Computed values

Task: estimate the GGA-PBE result for CsCuCl₂ in No. 122.
Answer: density 3.77 g/cm³ and cohesive energy 2.99 eV/atom

Q: What does r²SCAN give for TlMo₄O₆ in No. 127?
A: The density is 8.30 g/cm³, the cohesive energy is 5.50 eV/atom and the states at Fermi level is 0.26 per eV per atom.